Calculated properties

Within r2SCAN+rVV10, Y5SiBi4 (I4/m) is found to have an energy of formation of -1.01 eV per atom. Within r2SCAN meta-GGA, ScZrAg6 (Pmm2) is found to have a shear modulus of 38.0 GPa, a Young's modulus of 102 GPa, a Poisson ratio of 0.34, a density of 8.94 g/cm³, a hydrostatic bulk modulus of 109 GPa and a universal anisotropy index of 0.45. A zirconium-on-tellurium substitution (Zr(Te)) in orthorhombic Bi2TeO6 (Cmce) was studied in r2SCAN, against HSE06's band edges, where its defect's acceptor level, above the valence-band top equals 0.74 eV and its defect's deepest level, from the nearer band edge equals 0.74 eV. rhombohedral intermetallic Ca2Au10Bi3 (R3m) was studied in r2SCAN+rVV10, from the optical spectrum, where its plasma energy of the free electrons equals 2.34 eV. Within r2SCAN meta-GGA, trigonal SrAgAlF6 (strontium silver aluminum fluoride) (P-31c) (remark: has imaginary modes) is found to have an electronic permittivity of 2.16, a refractive index of 1.47, a birefringence of 0.036, a reflectance below the gap of 0.036, an electronic polarisability of 8.77 Å³ per formula unit and a highest polar longitudinal frequency of 647 cm-1. Mo2(PO4)3 (P1) was studied in r2SCAN+U shifted to the HSE06 gap, where its refractive index at 589 nm (at 36° from c) equals 1.58, its refractive index at 589 nm (at 58° from c) equals 1.81 and its refractive index at 589 nm (at 22° from a) equals 1.81. Within r2SCAN meta-GGA, trigonal intermetallic Nb2W4Mo3 (P-3m1) (remark: metallic, and in good metals electrons carry most of the heat) is found to have an electronic thermal conductivity by Wiedemann Franz at 300 K of 140 W/(m K), a bulk over shear modulus of 2.23, a longitudinal sound speed of 5.60 km/s, a transverse sound speed of 2.96 km/s, a mean sound speed of 3.31 km/s, a Debye temperature of 390 K and a minimum lattice thermal conductivity of 1.0 W/(m K). Within r2SCAN+U+rVV10, C2H7Cl2MnNO2 (C2/c) is found to have a mean field temperature of 27 K, a Curie Weiss temperature of -28 K, a magnon bandwidth of 2.7 meV and a fastest magnon speed of 1.4 km/s. tetragonal intermetallic Sc4MgZn3 (P4/mmm) was studied in r2SCAN meta-GGA, where its interband ε2 (0.5 eV) equals 45, its interband ε2 (0.75 eV) equals 22, its interband ε2 (1 eV) equals 26, its interband ε2 (1.25 eV) equals 26, its interband ε2 (1.5 eV) equals 22 and its interband ε2 (2 eV) equals 16. Li2ZnSiO4 (Pmn21) was studied in r2SCAN+U, where its net moment equals 0.00 μB per atom. Within DFT (PBEsol), tetragonal intermetallic CoPt2 (I4/mmm) is found to have a volume of 13.6 Å³ per atom. Within HSE06 hybrid DFT, a gold-on-tin substitution (Au(Sn)) in rutile tin(IV) oxide (remark: further charges may be stable) is found to have a transition level above valence band (+1/0) of 1.82 eV, a transition level below conduction band (+1/0) of 1.02 eV, a transition level above valence band (0/-1) of 2.49 eV and a transition level below conduction band (0/-1) of 0.35 eV. Within MACE-MPA-0 (machine-learned potential), cubic PtSi2 (platinum silicide) (Fm-3m) is found to have a volume of 16.4 Å³ per atom. tetragonal Ca2ZnSi2O7 (P-42_1m) was studied in r2SCAN meta-GGA (remark: without LO-TO splitting), where its top optical phonon equals 1026 cm⁻¹. orthorhombic CsRb2BO3 (Pmmn) was studied in r2SCAN + spin-orbit coupling, where its r2SCAN gap with the coupling equals 3.06 eV. Within r2SCAN+rVV10 with HSE06 band edges, I41/amd TaBO4(100) on P-4m2 InGaP2(100) [zincblende (110)] is found to have a valence offset (film less substrate) of -3.14 eV and a conduction offset (film less substrate) of 0.37 eV. Within PBEsol+DMFT at 600 K with a fixed double counting, paramagnetic, orthorhombic intermetallic ScNiRu (Imma) is found to have a paramagnet's gap by DMFT of 0.0 eV, a mass enhancement by DMFT of 1.22, an electronic heat capacity coefficient γ by DMFT, per formula unit of 7.6 mJ/(mol K²), an instantaneous local moment by DMFT of 1.495 μB and a lasting local moment by DMFT of 0.11 μB. Within HSE06 hybrid DFT, the chalcopyrite silver gallium disulfide (110) surface (S-terminated, with AgGa beneath, from the bulk band edges) is found to have a surface electron affinity of 4.29 eV. tetragonal Ca2Pd3GaSi4 (calcium palladium gallium silicide) (P-4m2) was studied in r2SCAN meta-GGA, where its elastic constant (C11) equals 160 GPa, its elastic constant (C12) equals 60.7 GPa, its elastic constant (C13) equals 92.0 GPa, its elastic constant (C33) equals 165 GPa, its elastic constant (C44) equals 39.4 GPa and its elastic constant (C66) equals 29.0 GPa. Within r2SCAN meta-GGA, cubic intermetallic Sc3Ni6Ga2 (Im-3m) is found to have a mean Bader basin volume (Sc) of 12.9 Å³, a mean Bader basin volume (Ni) of 13.6 Å³ and a mean Bader basin volume (Ga) of 17.6 Å³. Within r2SCAN meta-GGA, FeSn3 (Cmce) is found to have a sizes of spin moments (with spin-orbit coupling, Fe) of 2.46 μB and a net spin moment (with spin-orbit coupling) of 2.19 μB per formula unit. orthorhombic NaMnPaS4 (sodium manganese protactinium sulfide) (Imma) was studied in HSE06 hybrid DFT, where its calculated least direct gap equals 2.21 eV and its calculated band gap with spin-orbit coupling equals 1.98 eV. Within r2SCAN with HSE06 band edges, an aluminum-on-germanium substitution (Al(Ge)) in trigonal SrGeTeO6 (P312) (remark: further charges may be stable) is found to have a transition level above valence band (0/-1) of 1.90 eV and a transition level below conduction band (0/-1) of 3.23 eV. Within r2SCAN meta-GGA, orthorhombic intermetallic Tb6Ni2Sn (Immm) is found to have a reflectance (450 nm) of 51 %, a reflectance (550 nm) of 50 %, a reflectance (633 nm) of 54 % and a reflectance (650 nm) of 55 %. Within r2SCAN meta-GGA, La5Ni2Au (I4/mcm) is found to have a bulk modulus of 50 GPa. A chlorine-on-oxygen substitution (Cl(O)) in carlfriesite (CaTe3O8) (site 8f at 0.1 0.24 0.12) was studied in DD-RSH-CAM, where its transition level above valence band (+1/-1) equals 3.15 eV and its transition level below conduction band (+1/-1) equals 1.52 eV. Within r2SCAN meta-GGA, the 121Sb Mössbauer spectrum of Ni2CuSb (Fm-3m) is found to have an isomer shift against InSb (Sb) of 3.28 mm/s and a quadrupole coupling (Sb) of 0.00 mm/s. Within r2SCAN meta-GGA, LaFeSi (P4/nmm) is found to have a zero point swelling of 0.43 % of volume, a volume at 300 K of 20.89 Å³/atom, a density at 300 K of 5.90 g/cm³, a static bulk modulus of 61 GPa, a bulk modulus at 0 K of 60 GPa and a bulk modulus at 300 K of 57 GPa. Within MACE-MPA-0 (machine-learned potential), hexagonal intermetallic DyAg3Ga2 (P6/mmm) is found to have a lowest optical phonon at the zone centre (negative if imaginary) of -27.81 cm⁻¹. monoclinic Ba2GaGeAs (P2_1/m) was studied in r2SCAN+rVV10, where its elastic constant (C46) equals -4.6 GPa. Within r2SCAN+rVV10, RhSi (110) [P2_13] deposited on PdAs2 (110) [Pa-3] is found to have a work of separation of 2.06 J/m², a shortest distance across of 2.27 Å and a contact potential of 0.35 eV. Within HSE06 hybrid DFT, rhodochrosite (manganous carbonate) (R-3c) is found to have a calculated band gap of 5.43 eV.